At the HSE06 with spin–orbit coupling level, n-type carriers in tetragonal CuGa3P2Se2 (space group P-4m2) shows a Seebeck coefficient at 300 K (doping 1e+18 per cm³) of -280 μV/K, a Seebeck coefficient at 300 K (doping 1e+19 per cm³) of -150 μV/K and a Seebeck coefficient at 300 K (doping 1e+20 per cm³) of -63 μV/K.

According to DFT (r2SCAN), tetragonal YTi2Pt2 (space group I4/mmm) has a reflectance (450 nm) of 44 %, a reflectance (550 nm) of 50 %, a reflectance (633 nm) of 50 % and a reflectance (650 nm) of 49 %.